First-principles data

According to r²SCAN, RhScSi (Pnma) has a mean Bader basin volume (Sc) of 10.6 Å³, a mean Bader basin volume (Rh) of 21.0 Å³ and a mean Bader basin volume (Si) of 16.1 Å³.

At the r2SCAN+rVV10 level, rhombohedral BiI3 (R-3) shows a mean Bader basin volume (Bi) of 24.4 Å³ and a mean Bader basin volume (I) of 48.8 Å³.